Computed values

With r2SCAN+rVV10, we obtain for SiAsSe3 (R-3, rhombohedral) (temperature: 300 K) a frequency below which heat is carried (50%) of 34 cm-1 and a frequency below which heat is carried (90%) of 96 cm-1.
Calculations on KNa2CuO2 (I4mm) with DFT-r2SCAN yield a strongest infrared line of 627 cm-1, a strongest infrared line's intensity of 610 km/mol, a total infrared intensity of 1429 km/mol and a highest polar longitudinal frequency of 712 cm-1.